Calculated properties

Ir(111)/single-layer ZrSe<sub>3</sub> contact by r2SCAN+rVV10 (remark: the sheet didn't stay whole) => unrelaxed work of separation 1.881 J/m², spacing 2.407 Å, work function of the contact 5.614 eV, change of vacuum level on adding the sheet -0.704 eV
FeB-type TiSi in Pnma by PBEsol+DMFT => largest lasting moment of a d shell in the paramagnet 0.073 μB, largest instantaneous moment of a d shell 1.638 μB, mass enhancement of the quasiparticles 1.138
monoclinic C<sub>4</sub>H<sub>5</sub>LiO<sub>2</sub> in C2/c, monoclinic by r2SCAN and r2SCAN+rVV10 => highest polar longitudinal frequency 3158 cm-1
Bi3ScO6 in R-3, Bi on Sc's site, site 3a at 0 0 0 by r2SCAN with HSE06 band edges (remark: further charges may be stable) => transition level above valence band (+2/0) 1.25 eV, transition level below conduction band (+2/0) 2.21 eV
triclinic V<sub>7</sub>Li<sub>2</sub>Si<sub>4</sub>S<sub>16</sub> in P1, triclinic by r2SCAN+rVV10 => density 3.14 g/cm³, energy above competing phases 30 meV/atom
rhombohedral Al<sub>2</sub>RuSi in R-3m, rhombohedral by DFT-r2SCAN => net moment 0.00 μB/atom
tetragonal GaPt<sub>2</sub>Zr<sub>2</sub>Sb in I-42d, tetragonal, Sb vacancy (V<sub>Sb</sub>) by r2SCAN with HSE06 band edges (remark: further charges may be stable) => transition level above valence band (0/-1) 0.81 eV, transition level below conduction band (0/-1) 0.59 eV, transition level above valence band (-1/-2) 1.01 eV, transition level below conduction band (-1/-2) 0.39 eV, transition level above valence band (-2/-3) 1.26 eV, transition level below conduction band (-2/-3) 0.14 eV
tetragonal RhV<sub>5</sub>Si<sub>2</sub> in P-4m2, tetragonal by DFT-PBEsol => volume 12.6 Å³/atom